* Pt1 Te2 (#164), In substituting for Pt, 1 in 9: PBEsol (remark: doubtful: it relaxed to a cell whose proportions differ from the given one's by over 8%) DOS within ~0.4 eV of E_F 0.417 states/eV per atom
* ScMnGa5 (P4/mmm): r²SCAN + spin-orbit coupling orbital moment μ_L of Sc for spins parallel to the c axis -0.002 μ_B, orbital moment per Sc atom (M ∥ a) -0.003 μ_B
* Al2 Ge1 O6 Sr1 (#15), Si substituting for Al, in the growth that favours it most: r²SCAN with HSE06 band edges (remark: further charges may be stable) midgap formation energy -0.15 eV
* B2 C2 Mg1 (#58): r2SCAN EFG tensor eigenvalue V_zz for Mg 1.23 ×10²¹ V/m², electric field gradient asymmetry η at the magnesium nucleus 0.57, magnitude of the Mg quadrupole coupling constant 5.90 MHz, highest pure quadrupole resonance frequency of magnesium 1.68 MHz, EFG tensor eigenvalue V_zz for B 3.19 ×10²¹ V/m², electric field gradient asymmetry η at the boron nucleus 0.01
* W3MoTe2Se6 (P-6m2): HSE06 calculated direct gap E_g^dir 1.34 eV, calculated band gap with SOC 1.10 eV, calculated E_g^dir (with SOC) 1.15 eV
* Co1 Ir3 (#47): r2SCAN EFG tensor eigenvalue V_zz for Co 2.12 ×10²¹ V/m², magnitude of the Co quadrupole coupling constant 21.6 MHz, highest pure quadrupole resonance frequency of cobalt 4.60 MHz
* V2FeCo9 (P4/mmm): r²SCAN + spin-orbit coupling orbital moment μ_L of V for spins parallel to the c axis -0.017 μ_B, orbital moment per V atom (M ∥ a) -0.018 μ_B
* O5 Pu1 Rb4 (#87): r²SCAN+U magnitude of the Pu spin magnetic moment with spin-orbit coupling 1.87 μ_B